First-principles data

formula, space group, functional, first-step magnesium uptake by weight of starting material [%]
C1 Ga1 Nb1 Sc1, P-6m2, DFT (r2SCAN), 2.2